Task: estimate the r²SCAN+SOC result for orthorhombic Ca3AsN (space group Pnma, No. 62).
Answer: Seebeck coefficient at zero doping and T = 600 K -132 uV/K and Seebeck coefficient at zero doping and T = 900 K -105 uV/K

Task: estimate the HSE06+SOC result for orthorhombic YPS (space group Pnma, No. 62).
Answer: Seebeck coefficient at zero doping and T = 600 K -505 uV/K and Seebeck coefficient at zero doping and T = 900 K -388 uV/K

Q: What does r²SCAN+SOC give for Ba4VN4 (space group P-1) (remark: The undoped crystal's own electrons and holes change the coefficient by 10 μV/K or more up to 10¹⁹ per cm³ at 300 K, up to 10²⁰ at 600 K and up to 10²⁰ at 900 K, and the second set's often at heavier doping and lower temperature too. Those values, of which some even have their sign reversed, hang on the gap, and on giving electrons and holes the same relaxation time. r2SCAN usually makes a gap too narrow. HSE06 gives these bands a gap of 0.36 eV)?
A: The Seebeck coefficient at zero doping and T = 300 K is -42 uV/K, the Seebeck coefficient at zero doping and T = 600 K is -13 uV/K and the Seebeck coefficient at zero doping and T = 900 K is -9 uV/K.

Task: estimate the HSE06+SOC result for orthorhombic Sc2Te3 (scandium(III) telluride) (space group Fddd, No. 70).
Answer: Seebeck tensor component S_aa at room temperature without doping 26 uV/K, Seebeck tensor component S_aa at 600 K without doping -4 uV/K, Seebeck tensor component S_aa at 900 K without doping -12 uV/K, intrinsic Seebeck coefficient along the b axis at room temperature 52 uV/K, intrinsic Seebeck coefficient along the b axis at 600 K 18 uV/K and intrinsic Seebeck coefficient along the b axis at 900 K 7 uV/K

Q: What does HSE06+SOC give for CuP10 (space group P-1)?
A: The S (undoped, highest-σ direction, 900 K) is -193 uV/K, the intrinsic Seebeck coefficient along the second most conductive axis at 900 K is -210 uV/K and the thermopower S at 900 K (undoped, direction of third-highest electrical conductivity) is -911 uV/K.

Q: What does r²SCAN+SOC give for TaRhSi (space group Pnma) (remark: The undoped crystal's own electrons and holes change the coefficient by 10 μV/K or more up to 10²¹ per cm³ at 300 K, up to 10²¹ at 600 K and up to 10²¹ at 900 K, and the second set's often at heavier doping and lower temperature too. Those values hang on the overlap, and on giving electrons and holes the same relaxation time. HSE06 gives these bands no gap)?
A: The Seebeck coefficient at zero doping and T = 300 K is 12 uV/K, the Seebeck coefficient at zero doping and T = 600 K is 8 uV/K and the Seebeck coefficient at zero doping and T = 900 K is 1 uV/K.

Task: estimate the r²SCAN+SOC result for tetragonal LaRhC2 (space group P41, No. 76) (remark: The undoped crystal's own electrons and holes change the coefficient by 10 μV/K or more up to 10²⁰ per cm³ at 300 K, up to 10²⁰ at 600 K and up to 10²¹ at 900 K, and the second set's often at heavier doping and lower temperature too. Those values hang on the gap, and on giving electrons and holes the same relaxation time. r2SCAN can close a real gap. HSE06 gives these bands a gap of 0.19 eV).
Answer: Seebeck tensor component S_aa at room temperature without doping 69 uV/K, Seebeck tensor component S_aa at 600 K without doping 51 uV/K, Seebeck tensor component S_aa at 900 K without doping 33 uV/K, thermopower S (undoped, c direction, 300 K) -176 uV/K, thermopower S (undoped, c direction, 600 K) -155 uV/K and thermopower S (undoped, c direction, 900 K) -130 uV/K

Task: estimate the r²SCAN+SOC result for tetragonal CaSn2S3 (space group I4/mmm, No. 139) (remark: The undoped crystal's own electrons and holes change the coefficient by 10 μV/K or more up to 10¹⁹ per cm³ at 600 K and up to 10¹⁹ at 900 K, and the second set's often at heavier doping and lower temperature too. Those values hang on the gap, and on giving electrons and holes the same relaxation time. r2SCAN usually makes a gap too narrow. HSE06 gives these bands a gap of 0.47 eV).
Answer: Seebeck tensor component S_aa at room temperature without doping 161 uV/K, Seebeck tensor component S_aa at 600 K without doping 92 uV/K, Seebeck tensor component S_aa at 900 K without doping 69 uV/K, thermopower S (undoped, c direction, 300 K) 304 uV/K and thermopower S (undoped, c direction, 600 K) 83 uV/K

Q: What does HSE06+SOC give for Rh2WO6 (space group P42/mnm)?
A: The Seebeck tensor component S_aa at 900 K without doping is -476 uV/K and the thermopower S (undoped, c direction, 900 K) is -321 uV/K.

Task: estimate the r²SCAN+SOC result for trigonal PtSeS (space group P3m1, No. 156) (remark: The undoped crystal's own electrons and holes change the coefficient by 10 μV/K or more up to 10¹⁸ per cm³ at 300 K, up to 10¹⁹ at 600 K and up to 10²⁰ at 900 K, and the second set's often at heavier doping and lower temperature too. Those values, of which some even have their sign reversed, hang on the gap, and on giving electrons and holes the same relaxation time. r2SCAN usually makes a gap too narrow. HSE06 gives these bands a gap of 0.58 eV).
Answer: Seebeck tensor component S_aa at room temperature without doping -343 uV/K, Seebeck tensor component S_aa at 600 K without doping -184 uV/K, Seebeck tensor component S_aa at 900 K without doping -122 uV/K, thermopower S (undoped, c direction, 300 K) -74 uV/K, thermopower S (undoped, c direction, 600 K) -89 uV/K and thermopower S (undoped, c direction, 900 K) -94 uV/K

Q: What does r²SCAN+SOC give for hexagonal ScAlCO (space group P63mc, No. 186)?
A: The Seebeck tensor component S_aa at 900 K without doping is -146 uV/K and the thermopower S (undoped, c direction, 900 K) is -274 uV/K.

Task: estimate the HSE06+SOC result for rhombohedral SrBiO3 (space group R-3c, No. 167).
Answer: Seebeck tensor component S_aa at room temperature without doping 4 uV/K, Seebeck tensor component S_aa at 600 K without doping 6 uV/K, Seebeck tensor component S_aa at 900 K without doping 6 uV/K, thermopower S (undoped, c direction, 300 K) 6 uV/K, thermopower S (undoped, c direction, 600 K) 10 uV/K and thermopower S (undoped, c direction, 900 K) 10 uV/K